Calculated properties

crystal	space group	method	result
SrMnFeC2	I-4m2, No. 119	r2SCAN meta-GGA	electrons per atom (filled shells, Mn 3d) 5.7; band centre from the Fermi level (filled shells, Mn 3d) -3.20 eV; electrons per atom (filled shells, Fe 3d) 6.8; band centre from the Fermi level (filled shells, Fe 3d) -2.66 eV; electrons per atom (filled shells, C 2p) 3.6; band centre from the Fermi level (filled shells, C 2p) -4.26 eV
Ce2RhIr	P2_1/m, No. 11	r2SCAN meta-GGA	electrons per atom (filled shells, Ir 5d) 7.9; band centre from the Fermi level (filled shells, Ir 5d) -2.93 eV
U2Rh3Si5	Ibam	r2SCAN meta-GGA	electrons per atom (filled shells, U 6d) 2.8; band centre from the Fermi level (filled shells, U 6d) -3.39 eV; electrons per atom (filled shells, U 5f) 2.9; band centre from the Fermi level (filled shells, U 5f) -0.66 eV; electrons per atom (filled shells, Rh 4d) 8.3; band centre from the Fermi level (filled shells, Rh 4d) -3.49 eV
LaSc5Al4	P4/mmm, No. 123	r2SCAN meta-GGA	electrons per atom (filled shells, La 5d) 2.6; band centre from the Fermi level (filled shells, La 5d) -1.08 eV; electrons per atom (filled shells, La 4f) 0.1; band centre from the Fermi level (filled shells, La 4f) -0.58 eV; electrons per atom (filled shells, Sc 3d) 1.9; band centre from the Fermi level (filled shells, Sc 3d) -1.65 eV
YV6Sn4Ge2	P6/mmm, No. 191	r2SCAN meta-GGA	electrons per atom (filled shells, Sn 5p) 2.9; band centre from the Fermi level (filled shells, Sn 5p) -3.06 eV; electrons per atom (filled shells, Ge 4s) 1.4; band centre from the Fermi level (filled shells, Ge 4s) -9.06 eV; electrons per atom (filled shells, Ge 4p) 3.1; band centre from the Fermi level (filled shells, Ge 4p) -3.12 eV
Y2RhSe	Cmcm, No. 63	r2SCAN meta-GGA	electrons per atom (filled shells, Y 4d) 2.0; band centre from the Fermi level (filled shells, Y 4d) -2.88 eV; electrons per atom (filled shells, Rh 4d) 8.4; band centre from the Fermi level (filled shells, Rh 4d) -2.40 eV; electrons per atom (filled shells, Se 4p) 4.7; band centre from the Fermi level (filled shells, Se 4p) -4.72 eV
Mg3In2Ga4	C2/c, No. 15	r2SCAN meta-GGA	electrons per atom (filled shells, Ga 4p) 2.4; band centre from the Fermi level (filled shells, Ga 4p) -3.41 eV
vanadium(IV) oxide(M2)	-	r²SCAN+U	electrons per atom (filled shells, V 3d) 2.9; band centre from the valence band top (filled shells, V 3d) -3.46 eV; electrons per atom (filled shells, O 2p) 4.9; band centre from the valence band top (filled shells, O 2p) -3.84 eV
Pd8In2P	Immm, No. 71	r2SCAN meta-GGA	electrons per atom (filled shells, Pd 4d) 9.3; band centre from the Fermi level (filled shells, Pd 4d) -2.85 eV; electrons per atom (filled shells, In 5s) 1.1; band centre from the Fermi level (filled shells, In 5s) -6.23 eV; electrons per atom (filled shells, In 5p) 2.0; band centre from the Fermi level (filled shells, In 5p) -3.54 eV
Cs2AgHgCl5	Cmc21	r²SCAN+rVV10	electrons per atom (filled shells, Cl 3p) 5.7; band centre from the valence band top (filled shells, Cl 3p) -2.02 eV
Au2AgIn	Pmmn, No. 59	r2SCAN meta-GGA	electrons per atom (filled shells, In 5p) 2.5; band centre from the Fermi level (filled shells, In 5p) -3.86 eV
Cs2NaZrOF5	I4mm, No. 107	r2SCAN meta-GGA	electrons per atom (filled shells, Cs 5p) 5.9; band centre from the valence band top (filled shells, Cs 5p) -5.95 eV; electrons per atom (filled shells, Zr 4d) 1.7; band centre from the valence band top (filled shells, Zr 4d) -2.79 eV; electrons per atom (filled shells, O 2p) 4.9; band centre from the valence band top (filled shells, O 2p) -0.27 eV
Rh4PdGa3	P4/mmm, No. 123	r2SCAN meta-GGA	electrons per atom (filled shells, Rh 4d) 8.4; band centre from the Fermi level (filled shells, Rh 4d) -2.61 eV; electrons per atom (filled shells, Pd 4d) 9.2; band centre from the Fermi level (filled shells, Pd 4d) -2.88 eV; electrons per atom (filled shells, Ga 4s) 1.0; band centre from the Fermi level (filled shells, Ga 4s) -7.50 eV
EuHg2	P6/mmm, No. 191	r2SCAN meta-GGA	electrons per atom (filled shells, Eu 5d) 2.0; band centre from the Fermi level (filled shells, Eu 5d) -2.60 eV; electrons per atom (filled shells, Eu 4f) 6.9; band centre from the Fermi level (filled shells, Eu 4f) -0.41 eV; electrons per atom (filled shells, Hg 5d) 9.9; band centre from the Fermi level (filled shells, Hg 5d) -7.61 eV
Au3In2Ga	Cmcm	r2SCAN meta-GGA	electrons per atom (filled shells, Ga 4s) 1.4; band centre from the Fermi level (filled shells, Ga 4s) -6.36 eV; electrons per atom (filled shells, Ga 4p) 2.2; band centre from the Fermi level (filled shells, Ga 4p) -3.68 eV
CrRu4Al3	I4/mmm, No. 139	r2SCAN meta-GGA	electrons per atom (filled shells, Cr 3d) 4.9; band centre from the Fermi level (filled shells, Cr 3d) -2.82 eV; electrons per atom (filled shells, Ru 4d) 7.5; band centre from the Fermi level (filled shells, Ru 4d) -2.49 eV; electrons per atom (filled shells, Al 3p) 2.0; band centre from the Fermi level (filled shells, Al 3p) -3.75 eV
Ca3Cu4Ga2	C2/m, No. 12	r2SCAN meta-GGA	electrons per atom (filled shells, Cu 3d) 9.8; band centre from the Fermi level (filled shells, Cu 3d) -3.01 eV; electrons per atom (filled shells, Ga 4s) 1.6; band centre from the Fermi level (filled shells, Ga 4s) -6.08 eV; electrons per atom (filled shells, Ga 4p) 3.0; band centre from the Fermi level (filled shells, Ga 4p) -2.15 eV
ordered CuSiAs0.5P1.5	C2, No. 5	r2SCAN meta-GGA	electrons per atom (filled shells, Cu 3d) 9.6; band centre from the Fermi level (filled shells, Cu 3d) -3.13 eV; electrons per atom (filled shells, Si 3p) 2.5; electrons per atom (filled shells, As 4s) 1.6; band centre from the Fermi level (filled shells, As 4s) -10.98 eV; electrons per atom (filled shells, As 4p) 3.7
ordered V2Ga0.5Al0.5N	P-6m2, No. 187	r2SCAN meta-GGA	electrons per atom (filled shells, Al 3p) 2.3; band centre from the Fermi level (filled shells, Al 3p) -3.66 eV; electrons per atom (filled shells, N 2p) 4.1; band centre from the Fermi level (filled shells, N 2p) -6.40 eV
La2RhSi	Amm2, No. 38	r2SCAN meta-GGA	electrons per atom (filled shells, Si 3p) 2.9; band centre from the Fermi level (filled shells, Si 3p) -2.25 eV
Y2RhPt3Ga4	P-4m2, No. 115	r2SCAN meta-GGA	electrons per atom (filled shells, Y 4d) 1.8; band centre from the Fermi level (filled shells, Y 4d) -2.77 eV; electrons per atom (filled shells, Rh 4d) 8.4; band centre from the Fermi level (filled shells, Rh 4d) -2.52 eV; electrons per atom (filled shells, Pt 5d) 8.9; band centre from the Fermi level (filled shells, Pt 5d) -3.82 eV
ZrCuAuIn	F-43m, No. 216	r2SCAN meta-GGA	electrons per atom (filled shells, Zr 4d) 3.2; band centre from the Fermi level (filled shells, Zr 4d) -2.96 eV; electrons per atom (filled shells, Cu 3d) 9.7; band centre from the Fermi level (filled shells, Cu 3d) -3.55 eV; electrons per atom (filled shells, Au 5d) 9.5; band centre from the Fermi level (filled shells, Au 5d) -5.91 eV
Cu3ZnF7	R3m, No. 160	r²SCAN+U	electrons per atom (filled shells, Cu 3d) 9.4; band centre from the Fermi level (filled shells, Cu 3d) -3.65 eV; electrons per atom (filled shells, Zn 3d) 9.9; band centre from the Fermi level (filled shells, Zn 3d) -6.21 eV; electrons per atom (filled shells, F 2p) 5.7; band centre from the Fermi level (filled shells, F 2p) -5.70 eV
La3Pt4Al2	C2/m	r2SCAN meta-GGA	electrons per atom (filled shells, Al 3p) 2.1; band centre from the Fermi level (filled shells, Al 3p) -3.13 eV
ZnTa4Te4Se4	F-43m, No. 216	r²SCAN+rVV10	electrons per atom (filled shells, Te 5p) 4.5; band centre from the valence band top (filled shells, Te 5p) -2.60 eV; electrons per atom (filled shells, Se 4p) 4.3; band centre from the valence band top (filled shells, Se 4p) -3.55 eV
Sc6As2P3Se	C2/m, No. 12	r2SCAN meta-GGA	electrons per atom (filled shells, Sc 3d) 1.8; band centre from the Fermi level (filled shells, Sc 3d) -3.09 eV; electrons per atom (filled shells, As 4s) 1.6; band centre from the Fermi level (filled shells, As 4s) -11.04 eV; electrons per atom (filled shells, As 4p) 4.1; band centre from the Fermi level (filled shells, As 4p) -2.90 eV
Eu3Ni6Si2	Im-3m, No. 229	r2SCAN meta-GGA	electrons per atom (filled shells, Si 3p) 2.9; band centre from the Fermi level (filled shells, Si 3p) -3.62 eV
Ti8Co3Al4	P-4m2	r2SCAN meta-GGA	electrons per atom (filled shells, Ti 3d) 2.9; band centre from the Fermi level (filled shells, Ti 3d) -1.51 eV; electrons per atom (filled shells, Co 3d) 7.9; band centre from the Fermi level (filled shells, Co 3d) -2.27 eV; electrons per atom (filled shells, Al 3p) 2.6; band centre from the Fermi level (filled shells, Al 3p) -2.66 eV
Sr4AlRuO8	Cmmm, No. 65	r2SCAN meta-GGA	electrons per atom (filled shells, Al 3p) 0.6; band centre from the valence band top (filled shells, Al 3p) -4.18 eV; electrons per atom (filled shells, Ru 4d) 5.6; band centre from the valence band top (filled shells, Ru 4d) -4.30 eV; electrons per atom (filled shells, O 2p) 5.2; band centre from the valence band top (filled shells, O 2p) -2.40 eV
LaRhSb	P6_3/mmc, No. 194	r²SCAN+rVV10	electrons per atom (filled shells, La 5d) 2.0; band centre from the Fermi level (filled shells, La 5d) -2.25 eV; electrons per atom (filled shells, La 4f) 0.2; band centre from the Fermi level (filled shells, La 4f) -1.39 eV; electrons per atom (filled shells, Rh 4d) 8.5; band centre from the Fermi level (filled shells, Rh 4d) -1.98 eV
ZrTiCSe	P-6m2, No. 187	r2SCAN meta-GGA	electrons per atom (filled shells, Se 4p) 4.6; band centre from the Fermi level (filled shells, Se 4p) -4.63 eV
CaLaCuGaO5	Cm	r²SCAN+U	electrons per atom (filled shells, Ga 4s) 0.5; band centre from the valence band top (filled shells, Ga 4s) -6.37 eV; electrons per atom (filled shells, Ga 4p) 0.8; band centre from the valence band top (filled shells, Ga 4p) -4.09 eV; electrons per atom (filled shells, O 2p) 5.0; band centre from the valence band top (filled shells, O 2p) -2.95 eV